DFT results

Measurements on RhBi (P63/mmc) find a density of 12.65 g/cm³ (pycnometric).
Task: estimate the r²SCAN result for RhBi [No. 62].
Answer: energy above hull 16 meV/atom, cohesive energy 4.04 eV/atom, states at Fermi level 0.45 per eV per atom, unenhanced Sommerfeld coefficient 2.14 mJ/(mol K²), density 12.61 g/cm³ and formation energy with spin-orbit coupling -0.096 eV/atom

Q: What does r²SCAN give for Pu4Cl5F4 [I4/m]?
A: The energy above hull is 0.0 meV/atom, the cohesive energy is 4.83 eV/atom, the states at Fermi level is 0.80 per eV per atom, the unenhanced Sommerfeld coefficient is 24.7 mJ/(mol K²), the density is 7.99 g/cm³ and the formation energy with spin-orbit coupling is -2.969 eV/atom.

Q: What does r2SCAN+rVV10 give for Ba6Pt2AsI3 [C2/m]?
A: The energy above hull is 36 meV/atom, the cohesive energy is 4.17 eV/atom, the states at Fermi level is 0.67 per eV per atom, the unenhanced Sommerfeld coefficient is 19.0 mJ/(mol K²), the density is 5.90 g/cm³ and the formation energy with spin-orbit coupling is -1.394 eV/atom.

Task: estimate the r²SCAN result for TaAgAl2 [No. 123].
Answer: energy above hull 107 meV/atom, cohesive energy 4.66 eV/atom, states at Fermi level 0.25 per eV per atom, unenhanced Sommerfeld coefficient 2.36 mJ/(mol K²), density 8.69 g/cm³ and formation energy with spin-orbit coupling -0.163 eV/atom

Task: estimate the r²SCAN result for CaLaNi4In2 [No. 25].
Answer: energy above hull 33 meV/atom, cohesive energy 4.03 eV/atom, states at Fermi level 0.71 per eV per atom, unenhanced Sommerfeld coefficient 13.44 mJ/(mol K²) and density 7.16 g/cm³

Task: estimate the r²SCAN result for Th4Sb3N4 [No. 38].
Answer: energy above hull 0.0 meV/atom, cohesive energy 6.20 eV/atom, states at Fermi level 0.13 per eV per atom, unenhanced Sommerfeld coefficient 3.5 mJ/(mol K²), density 8.79 g/cm³ and formation energy with spin-orbit coupling -1.603 eV/atom

Q: What does r²SCAN give for Sc2FeRu4RhB2 [No. 127]?
A: The energy above hull is 23 meV/atom, the cohesive energy is 6.14 eV/atom, the states at Fermi level is 0.67 per eV per atom, the unenhanced Sommerfeld coefficient is 15.7 mJ/(mol K²) and the density is 8.66 g/cm³.

Task: estimate the r²SCAN result for Mg2PtAl3 [No. 194].
Answer: energy above hull 0.0 meV/atom, cohesive energy 3.86 eV/atom, states at Fermi level 0.27 per eV per atom, unenhanced Sommerfeld coefficient 3.78 mJ/(mol K²), density 5.31 g/cm³ and formation energy with spin-orbit coupling -0.537 eV/atom

Task: estimate the r²SCAN result for Sc2Pd8Au [No. 12].
Answer: energy above hull 87 meV/atom, cohesive energy 4.61 eV/atom, states at Fermi level 0.36 per eV per atom, unenhanced Sommerfeld coefficient 9.2 mJ/(mol K²), density 10.79 g/cm³ and formation energy with spin-orbit coupling -0.582 eV/atom

Task: estimate the r²SCAN result for Sc4CoAs [No. 62].
Answer: energy above hull 30 meV/atom, cohesive energy 4.57 eV/atom, states at Fermi level 0.45 per eV per atom, unenhanced Sommerfeld coefficient 6.36 mJ/(mol K²) and density 4.47 g/cm³

Q: What does r²SCAN give for SrIn2Al2 [No. 139]?
A: The energy above hull is 51 meV/atom, the cohesive energy is 3.08 eV/atom, the states at Fermi level is 0.18 per eV per atom, the unenhanced Sommerfeld coefficient is 2.20 mJ/(mol K²) and the density is 4.84 g/cm³.

Task: estimate the r²SCAN result for YCu2Si [No. 63].
Answer: energy above hull 89 meV/atom, cohesive energy 4.61 eV/atom, states at Fermi level 0.46 per eV per atom, unenhanced Sommerfeld coefficient 4.28 mJ/(mol K²) and density 6.24 g/cm³

Task: estimate the r²SCAN result for Pt3InO6 [No. 65].
Answer: energy above hull 81 meV/atom, cohesive energy 4.53 eV/atom, states at Fermi level 0.27 per eV per atom, unenhanced Sommerfeld coefficient 6.3 mJ/(mol K²), density 11.12 g/cm³ and formation energy with spin-orbit coupling -0.889 eV/atom

Q: What does r²SCAN give for Pd6CuZn [No. 123]?
A: The energy above hull is 25 meV/atom, the cohesive energy is 3.94 eV/atom, the states at Fermi level is 1.07 per eV per atom, the unenhanced Sommerfeld coefficient is 20.08 mJ/(mol K²) and the density is 11.12 g/cm³.

Task: estimate the r²SCAN result for LaPdSi [No. 194].
Answer: energy above hull 23 meV/atom, cohesive energy 5.20 eV/atom, states at Fermi level 0.76 per eV per atom, unenhanced Sommerfeld coefficient 5.37 mJ/(mol K²) and density 6.71 g/cm³

Task: estimate the r²SCAN result for NbMn4P2 [No. 136].
Answer: energy above hull 127 meV/atom, cohesive energy 4.21 eV/atom, states at Fermi level 0.56 per eV per atom, unenhanced Sommerfeld coefficient 9.24 mJ/(mol K²) and density 7.16 g/cm³